At the r²SCAN level, monoclinic Pt₃Y₂ [C2/m] shows a shear modulus of 43.3 GPa, an E of 117 GPa, a Poisson's ratio of 0.35, a density of 12.4 g cm⁻³, a K of 130 GPa and a universal elastic anisotropy index of 0.69.
At the GGA-PBEsol level, trigonal ZnBeSe₂ [P3m1] (-4.5% uniaxial strain along [0001]) shows a lowest q = 0 optical phonon frequency ν_opt (minus sign if imaginary) of 65.92 cm-1, an orientation-averaged phonon thermal conductivity at 300 K of 22.02 W m⁻¹ K⁻¹, a basal-plane (⊥ c) lattice thermal conductivity at T = 300 K of 24.57 W m⁻¹ K⁻¹, a lattice thermal conductivity in the c direction at 300 K of 16.92 W m⁻¹ K⁻¹ and a direction-averaged lattice contribution to the thermal conductivity at 300 K with every element isotopically pure of 24.14 W m⁻¹ K⁻¹.